Calculated properties

* C4H8F2O6Pb2S2 in C2/c: r2SCAN+rVV10 shifted to the HSE06 gap refractive index along the b axis at 589 nm 1.77, refractive index at 589 nm for light polarized nearly perpendicular to the ab plane 1.77, refractive index for 589 nm light polarised at an angle of 3° to the a-axis 1.78